Simulation summary

[r²SCAN+rVV10] rhombohedral Ce6BiS12 [R-3]: cell volume per atom = 25.9 A^3/atom